Calculated properties

When Cs3VF8 (P63mc) is calculated with Boltzmann equation in r²SCAN+U, the r2SCAN+U BTE mode-averaged phonon linewidth normalized by frequency at 300 K is 30.31 %.